Computed values

[MACE-MPA-0 (machine-learned potential)] rhombohedral ordered InAs0.5Sb0.5 (R-3m, No. 166): average volume per atom = 26.1 Å³/atom
[r2SCAN] monoclinic cadmium dithiocyanate (P21/c, No. 14): average volume per atom = 18.6 Å³/atom
[r2SCAN] monoclinic Al3PS3 (Pm, No. 6): average volume per atom = 21.4 Å³/atom
[PBE] cubic HgK2F6 (Fm-3m, No. 225): average volume per atom = 18.4 Å³/atom